r2SCAN meta-GGA predicts that a (3 3 1) slab of Heusler YMgZn₂ has a surface formation energy of 1.29 J/m^2.